Crystal & Space group & Theory & Result \\
\hline
SnMnLi2O4 & I-4m2 & r²SCAN+U & separation of the two highest valence bands in the VBM spin channel 0.56 eV \\
CaIrO3-type sodium nickel fluoride & - & r²SCAN+U & separation of the two highest valence bands in the VBM spin channel 0.02 eV \\
PaLa3K3S8 & R-3m & r²SCAN+rVV10 & separation of the two highest valence bands in the VBM spin channel 2.39 eV; splitting between the highest spin-up and highest spin-down valence states 2.42 eV \\